DFT results

| compound | space group | method | remark | result | experimental value |
|---|---|---|---|---|---|
| PbMg₂O₄ | Imma, orthorhombic | DFT (r2SCAN) | - | density 6.16 g cm⁻³; formation energy ΔE_cp relative to the most competing phases 38 meV per atom; cohesive energy 4.61 eV per atom | - |
| amorphous Si93Al7 oxynitride with 93% N | - | r2SCAN+rVV10 | a learned potential made the glass | density 3.02 g cm⁻³ | - |
| amorphous SiO₂–MgO–TiO₂ (76 mol% SiO₂, 17 mol% MgO, 7 mol% TiO₂) | - | a learned potential | - | density 2.334 g cm⁻³; atomic number density ρ_0 68.456 atoms/nm³; mean coordination number (CN) of cations 4.135 | - |
| anticotunnite magnesium germanide | - | DFT (r2SCAN) | - | density 3.385 g cm⁻³; mean distance to the closest neighbouring atom 2.697 angstrom; a-axis length 7.041 angstrom; lattice parameter b 4.206 angstrom; cell parameter along the c axis 8.034 angstrom; shortest Mg nearest-neighbor distance 2.645 angstrom | Mg2Ge (Fm-3m): density = 3.09 g/cm³ (298 K) |
| amorphous ZrHfSiOxNy (Zr:Hf:Si = 47:29:24, O:N = 91:9) | - | r2SCAN+rVV10 | a learned potential made the glass | density 5.971 g cm⁻³; Young modulus 125.561 GPa; cation coordination number (mean) 5.768; average nearest-neighbor bond length 2.046 angstrom; formation energy -3.295 eV per atom | - |
| BiCoO(AsO₄) | P1̄, triclinic | r2SCAN+U | - | density 6.56 g cm⁻³; formation energy ΔE_cp relative to the most competing phases -15 meV per atom | - |
| Ca₂HfN₂ | R3̄m, rhombohedral | r2SCAN+rVV10 | - | density 5.65 g cm⁻³; formation energy ΔE_cp relative to the most competing phases 88 meV per atom; cohesive energy 5.57 eV per atom; electronic density of states at the Fermi level N(E_F) 0.31 per eV per atom | - |
| TiTa₅C₃ | C2/m, monoclinic | DFT (r2SCAN) | - | density 13.18 g cm⁻³; formation energy ΔE_cp relative to the most competing phases 115 meV per atom; cohesive energy 8.07 eV per atom; electronic density of states at the Fermi level N(E_F) 0.42 per eV per atom | - |